Computed values

r2SCAN meta-GGA run on LaAgAsO (P4/nmm) finished: mean Bader atomic volume of lanthanum = 20.1 Å^3, mean Bader atomic volume of silver = 19.2 Å^3, mean Bader atomic volume of arsenic = 26.6 Å^3, mean Bader atomic volume of oxygen = 13.4 Å^3
r2SCAN meta-GGA run on VMnRuIr (F-43m) finished: mean Bader atomic volume of vanadium = 9.0 Å^3, mean Bader atomic volume of manganese = 9.7 Å^3, mean Bader atomic volume of ruthenium = 16.5 Å^3, mean Bader atomic volume of iridium = 19.5 Å^3
r2SCAN meta-GGA run on Ca2Ru2Ga3 (C2/m) finished: mean Bader atomic volume of calcium = 14.5 Å^3, mean Bader atomic volume of ruthenium = 24.7 Å^3, mean Bader atomic volume of gallium = 19.8 Å^3
r2SCAN meta-GGA run on RbTaSi3O9 (P-6c2) finished: mean Bader atomic volume of rubidium = 26.7 Å^3, mean Bader atomic volume of tantalum = 8.8 Å^3, mean Bader atomic volume of silicon = 2.8 Å^3, mean Bader atomic volume of oxygen = 16.8 Å^3
r2SCAN+rVV10 run on C6H10N2Na2O10S2Zn (P21/c) finished: mean Bader atomic volume of sodium = 8.6 Å^3, mean Bader atomic volume of zinc = 9.1 Å^3, mean Bader atomic volume of carbon = 6.7 Å^3, mean Bader atomic volume of oxygen = 16.7 Å^3, mean Bader atomic volume of nitrogen = 13.1 Å^3, mean Bader atomic volume of hydrogen = 5.1 Å^3
r2SCAN meta-GGA run on Na3MoO4(IO3) (P-1) finished: mean Bader atomic volume of sodium = 8.7 Å^3, mean Bader atomic volume of molybdenum = 11.5 Å^3, mean Bader atomic volume of iodine = 17.2 Å^3, mean Bader atomic volume of oxygen = 18.2 Å^3
r2SCAN meta-GGA run on LaCoSn5 (P4/mmm) finished: mean Bader atomic volume of lanthanum = 22.2 Å^3, mean Bader atomic volume of cobalt = 15.0 Å^3, mean Bader atomic volume of tin = 26.4 Å^3
r2SCAN meta-GGA run on Pt3Cu4Zn (Immm) finished: mean Bader atomic volume of platinum = 17.6 Å^3, mean Bader atomic volume of copper = 10.7 Å^3, mean Bader atomic volume of zinc = 10.1 Å^3
r2SCAN meta-GGA run on Sr3Pt7Cu2 (R-3m) finished: mean Bader atomic volume of strontium = 16.8 Å^3, mean Bader atomic volume of platinum = 21.2 Å^3, mean Bader atomic volume of copper = 12.6 Å^3
r2SCAN+U run on KFeCl2F (P4/mmm) finished: mean Bader atomic volume of potassium = 20.2 Å^3, mean Bader atomic volume of iron = 10.6 Å^3, mean Bader atomic volume of chlorine = 28.6 Å^3, mean Bader atomic volume of fluorine = 15.2 Å^3
r2SCAN+rVV10 run on Tl5SbSe4 (C2/m) finished: mean Bader atomic volume of thallium = 31.1 Å^3, mean Bader atomic volume of antimony = 22.4 Å^3, mean Bader atomic volume of selenium = 30.7 Å^3
r2SCAN meta-GGA run on Mg2NiGa (P6_3/mmc) finished: mean Bader atomic volume of magnesium = 6.9 Å^3, mean Bader atomic volume of nickel = 28.9 Å^3, mean Bader atomic volume of gallium = 23.3 Å^3
r2SCAN meta-GGA run on NbNi3Pt4 (I4/mmm) finished: mean Bader atomic volume of niobium = 11.4 Å^3, mean Bader atomic volume of nickel = 10.5 Å^3, mean Bader atomic volume of platinum = 17.0 Å^3
r2SCAN meta-GGA run on Sc2Rh5SnSi2 (P4/mbm) finished: mean Bader atomic volume of scandium = 10.5 Å^3, mean Bader atomic volume of rhodium = 19.2 Å^3, mean Bader atomic volume of tin = 17.5 Å^3, mean Bader atomic volume of silicon = 10.7 Å^3
r2SCAN meta-GGA run on YAu11In (C2/m) finished: mean Bader atomic volume of yttrium = 16.5 Å^3, mean Bader atomic volume of gold = 20.0 Å^3, mean Bader atomic volume of indium = 14.8 Å^3
r2SCAN meta-GGA run on Sr2ZnAl7 (P-4m2) finished: mean Bader atomic volume of strontium = 19.6 Å^3, mean Bader atomic volume of zinc = 22.9 Å^3, mean Bader atomic volume of aluminum = 22.3 Å^3
r2SCAN+U run on Sr2V3O8(OH) (P2_1/m) finished: mean Bader atomic volume of strontium = 16.8 Å^3, mean Bader atomic volume of vanadium = 7.5 Å^3, mean Bader atomic volume of oxygen = 14.7 Å^3, mean Bader atomic volume of hydrogen = 1.4 Å^3
r2SCAN meta-GGA run on Sr2LaAg6 (P6/mmm) finished: mean Bader atomic volume of strontium = 20.2 Å^3, mean Bader atomic volume of lanthanum = 24.7 Å^3, mean Bader atomic volume of silver = 28.1 Å^3
r2SCAN meta-GGA run on Pd2TaIn (P4/mmm) finished: mean Bader atomic volume of palladium = 17.9 Å^3, mean Bader atomic volume of tantalum = 14.8 Å^3, mean Bader atomic volume of indium = 16.3 Å^3
r2SCAN+rVV10 run on C8H8BF2LiN2O4 (P2_1/m) finished: mean Bader atomic volume of fluorine = 14.9 Å^3
r2SCAN meta-GGA run on SrU2S5 (P2_1/c) finished: mean Bader atomic volume of strontium = 18.4 Å^3, mean Bader atomic volume of uranium = 19.0 Å^3, mean Bader atomic volume of sulfur = 25.5 Å^3
r2SCAN+rVV10 run on K2LiPaTe4 (P2/m) finished: mean Bader atomic volume of potassium = 22.4 Å^3, mean Bader atomic volume of lithium = 4.4 Å^3, mean Bader atomic volume of protactinium = 22.4 Å^3, mean Bader atomic volume of tellurium = 50.6 Å^3
r2SCAN meta-GGA run on Y2Zn2Al3 (Cmcm) finished: mean Bader atomic volume of yttrium = 17.1 Å^3, mean Bader atomic volume of zinc = 22.0 Å^3, mean Bader atomic volume of aluminum = 19.4 Å^3
r2SCAN+rVV10 run on C18H28Cl4N4O10S2Zn (P-1) finished: mean Bader atomic volume of nitrogen = 11.4 Å^3, mean Bader atomic volume of hydrogen = 6.3 Å^3, mean Bader atomic volume of zinc = 8.7 Å^3, mean Bader atomic volume of carbon = 8.6 Å^3, mean Bader atomic volume of oxygen = 16.0 Å^3, mean Bader atomic volume of sulfur = 4.9 Å^3
r2SCAN meta-GGA run on Ba2Pt4ZnAs3 (P-4m2) finished: mean Bader atomic volume of barium = 23.6 Å^3, mean Bader atomic volume of platinum = 22.9 Å^3, mean Bader atomic volume of zinc = 13.6 Å^3, mean Bader atomic volume of arsenic = 18.7 Å^3
r2SCAN meta-GGA run on YAu2Zn (R-3m) finished: mean Bader atomic volume of yttrium = 14.7 Å^3, mean Bader atomic volume of gold = 25.2 Å^3, mean Bader atomic volume of zinc = 14.5 Å^3
r2SCAN+rVV10 run on Rb5PtAs2 (P6_3/mmc) finished: mean Bader atomic volume of rubidium = 31.8 Å^3, mean Bader atomic volume of platinum = 35.0 Å^3, mean Bader atomic volume of arsenic = 48.8 Å^3
r2SCAN+rVV10 run on Cs3TlTe4 (Immm) finished: mean Bader atomic volume of cesium = 42.5 Å^3, mean Bader atomic volume of thallium = 38.3 Å^3, mean Bader atomic volume of tellurium = 52.9 Å^3
r2SCAN meta-GGA run on CoIr2Al3 (P4/mmm) finished: mean Bader atomic volume of cobalt = 17.3 Å^3, mean Bader atomic volume of iridium = 22.9 Å^3, mean Bader atomic volume of aluminum = 4.5 Å^3
r2SCAN meta-GGA run on FeRhPt14 (Amm2) finished: mean Bader atomic volume of iron = 9.6 Å^3, mean Bader atomic volume of rhodium = 13.8 Å^3, mean Bader atomic volume of platinum = 15.6 Å^3
r2SCAN meta-GGA run on Ti6IrN4 (Cmcm) finished: mean Bader atomic volume of titanium = 8.9 Å^3, mean Bader atomic volume of iridium = 24.9 Å^3, mean Bader atomic volume of nitrogen = 11.6 Å^3
r2SCAN meta-GGA run on NbCuSn (Pnma) finished: mean Bader atomic volume of niobium = 16.7 Å^3, mean Bader atomic volume of copper = 14.4 Å^3, mean Bader atomic volume of tin = 20.2 Å^3